Calculated properties

In experiments on SiO2 (quartz, P3121), the refractive index is 1.55 (average index). In experiments on SiO2 (α-quartz, P3121), the exciton binding energy is 0.6 eV (single crystal, approximate, absorption edge minus first exciton peak). HSE06+BSE predicts that SiO2 (P21) has a binding energy of the lowest zero-momentum exciton of 1.349 eV and a refractive index at 589 nm including excitonic effects of 1.549.

G0W0+BSE gives delafossite YCuO$_{2}$ (R$\bar{3}$m) (+1.2% biaxial strain in the (10-10) plane) a binding energy of the lowest zero-momentum exciton of 1.015 eV, an energy of the first bright exciton of 3.380 eV and a refractive index at 589 nm including excitonic effects of 2.370.

HSE06+BSE gives HfSiO4 (I41/amd) (+1% uniaxial strain along [001]) a binding energy of the lowest zero-momentum exciton of 1.008 eV, an energy of the first bright exciton of 6.600 eV and a refractive index at 589 nm including excitonic effects of 2.015.

HSE06+BSE gives rhombohedral LaFClI (R3m) (+1.5% biaxial strain in the (0001) plane) (remark: doubtful) a binding energy of the lowest zero-momentum exciton of 0.997 eV, an energy of the first bright exciton of 3.377 eV and a refractive index at 589 nm including excitonic effects of 2.072.